{"compound": "xenotime-type ScAsO4", "method": "hybrid DFT (HSE06)", "net moment [μB/formula unit]": 0.00}
{"compound": "cubic BaSrPt", "space_group": "F-43m", "method": "r2SCAN+rVV10", "magnetic moment [μB per formula unit]": 0.00}
{"compound": "tetragonal YAgSb2", "space_group": "P4/nmm", "method": "DFT (r2SCAN)", "net magnetic moment [μB/formula unit]": 0.00}
{"compound": "HfNb2C2", "space_group": "R-3m", "method": "DFT (r2SCAN)", "net magnetic moment [μB/formula unit]": 0.00}
{"compound": "wurtz-stannite Cu2MgSiSe4", "method": "DFT (r2SCAN)", "total spin moment per formula unit [μB]": 0.00}
{"compound": "tetragonal CoAg2", "space_group": "I4/mmm", "method": "LDA (VWN)", "remark": "another spin order may be lower", "total spin moment [μB/formula unit]": 1.65}
{"compound": "tetragonal Sr4Mn3ReSi4", "space_group": "I-42m", "method": "N12", "remark": "another spin order may be lower", "total spin moment per formula unit [μB]": 6.10}
{"compound": "Sr16Rh8Ta7NbO48", "space_group": "I4/m", "method": "r2SCANh", "total magnetic moment [μB per formula unit]": 0.00}
{"compound": "monoclinic Mo5Te7Se3", "space_group": "Cm", "method": "r2SCAN+rVV10", "magnetic moment per formula unit [μB]": 0.00}
{"compound": "orthorhombic Zn2SeIBr", "space_group": "C222", "method": "HSE06+D3", "magnetic moment [μB per formula unit]": 0.00}
{"compound": "Cu3CdFe4O12", "space_group": "Im-3", "method": "DFT (r2SCAN)", "magnetic moment [μB/formula unit]": 13.04}
{"compound": "orthorhombic SrRuIn4", "space_group": "Pmma", "method": "DFT (r2SCAN)", "magnetic moment [μB per formula unit]": 0.00}